Simulation summary

Compound & Symmetry & Theory & Cell volume (32 atoms) [Å³] \\
\hline
WTa$_{3}$C$_{4}$ & #15 & MACE-MPA-0 (machine-learned potential) & 352.5 \\